Gd3ZrO (P-4m2), -4.5% uniaxial strain along [001] / r2SCAN (remark: doubtful: the cells may be in different spin or electronic states, so their differences needn't come from the stated change) / mean atomic volume: 23.2 Å^3/atom
AsLa3OS2 (C2/m, no. 12) / PBEsol (remark: doubtful: the gap is so narrow that the bands may be inverted) / electron effective mass m*: 0.61 m₀